DFT results

- MgO₂Zn (space group #8): DFT-LDA cell volume 184.2 Å³, number of atoms in the cell 16
- AlNbO3 (space group P-6m2): r²SCAN+rVV10 cell volume (Z = 1) 50.65 Å³, volume per atom 10.13 Å³
- Mg₂ScSn₃ (space group #65): DFT-LDA cell volume 260.7 Å³, number of atoms in the cell 12
- Cd₅SSe₂Te₂ (space group #1): Stillinger-Weber (force field) cell volume 294.4 Å³, number of formula units Z 1, volume per atom 29.44 Å³
- Mo₃Se₄TaTe₄ (space group #6): r²SCAN+rVV10 cell volume (Z = 1) 285.8 Å³
- MnCo2Pt8 (space group C2/m): MACE-MPA-0 (machine-learned potential) cell volume 325.1 Å³, number of atoms in the cell 22, volume per atom 14.78 Å³
- L12 NiAu3 (space group Pm-3m): EAM (force field) cell volume (Z = 1) 62.37 Å³, volume per atom 15.59 Å³
- Bi2SbSe3 (space group P-3m1): r²SCAN cell volume 370.2 Å³, number of formula units Z 2, volume per atom 30.85 Å³
- Bi3S3O2 (space group I4/mmm): r²SCAN+D4 cell volume 659.2 Å³, number of formula units Z 4, volume per atom 20.60 Å³
- I₆MgU (space group #15): r²SCAN+rVV10 cell volume 1300 Å³, number of formula units Z 4
- LiMg2 (space group P-6m2): DFT-LDA cell volume (6 atoms) 122.6 Å³
- Hf3SnO8 (space group Pmm2): PET-MAD-S 1.6 (machine-learned potential) cell volume 134.9 Å³, number of formula units Z 1